HSE gives IrO6YZr (P-31c) a sizes of the largest moments within atomic spheres (Ir) of 0.90 μB and a sizes of the largest moments within atomic spheres (O) of 0.18 μB.

r2SCAN+rVV10 predicts that AsGaO5Si (P1) has an energy of formation of -2.18 eV/atom.

r2SCAN+rVV10 gives InRb3S3 (C2/m) (absolute temperature 300 K) a frequency below which heat is carried in 100 nm grains (50%) of 27 cm-1 and a frequency below which heat is carried in 100 nm grains (90%) of 94 cm-1.

r²SCAN predicts that Al3Cu7 (C2/m) has a mean Bader basin volume (Cu) of 14.2 Å³ and a mean Bader basin volume (Al) of 7.6 Å³.